Simulation summary

rhombohedral CaMn2As2O8 (space group R-3) by PBE+U => total spin moment 0.00 μB/formula unit